Calculated properties

SrTa2O6 (Imma) by DFT-r2SCAN → net magnetic moment 0.00 μB/formula unit
2H-NbS2 by DFT-r2SCAN (remark: the magnetic order is undecided) → net magnetic moment 0.85 μB/formula unit
Mn4HgSeTe4 (I-4) by DFT-r2SCAN (remark: not the ground state) → magnetic moment 20.0 μB per formula unit
Cd2ZnCuGe2O8 (Pm) by DFT (LDA) (remark: another spin order may be lower) → total magnetic moment 1.00 μB per formula unit
Mn2STe (R-3m) by DFT-PBEsol → total magnetic moment per formula unit 0.00 μB
K2SnO3 (Cmcm) by DFT-r2SCAN → magnetic moment 0.00 μB per formula unit
KNaFeF4 (Fmm2) by DFT-PBEsol → magnetic moment 0.00 μB per formula unit
Co2NiAgAl4 (Pmm2) by DFT-PBEsol → magnetic moment 0.02 μB per formula unit
YUBi2 (P4/mmm) by DFT (LDA) (remark: another spin order may be lower) → total magnetic moment per formula unit 2.63 μ_B
Ba2AlF7 (P42/m) by DFT-PBE → net magnetic moment 0.00 μB/formula unit
MnCoNi6 (P4/mmm) by DFT-r2SCAN → magnetic moment per formula unit 10.14 μB
CaPr2Ni2 (R-3m) by DFT-r2SCAN (remark: 4f moments left out; the magnetic order is undecided) → magnetic moment 0.00 μB per formula unit